Compound & Symmetry & Functional & Cell volume V [Å³] & Number of formula units Z \\
\hline
Ba2AuNiSb2 & P-6m2, no. 187 & r2SCAN & 179.8 & 1 \\